Calculated properties

We ran DD-r2SCANH with spin-orbit coupling on Mg2HgZnSe4 in I-42m and found that its offset of the lowest direct gap above the band gap computed with DD-r²SCANH is 0.00 eV.